PBE+D3(BJ) run on monoclinic ReMoS₄ (space group Cm), nanosheet, 2-layer stack finished: cleavage energy = 0.59 J/m2
WC run on wurtzite ZnS (space group P63mc), at 8 GPa finished: theoretical electronic band gap = 2.51 eV [experimental value: ZnS (2H, P63mc) at ambient pressure: band gap 3.91 eV (2 K, gap at Gamma)]
r2SCAN+U run on monoclinic Fe₉Co₃O₁₆ (space group P2) finished: ΔH_f = -1.62 eV atom⁻¹
DFT (r2SCAN) run on orthorhombic CdAuSr (space group Pnma) finished: solar absorptance of a flat surface = 36 %, −ε′/ε″ (300 nm) = 0.35, reflectance R at λ = 300 nm = 38 %, daylight transmittance at a film thickness of 10 nm = 32 %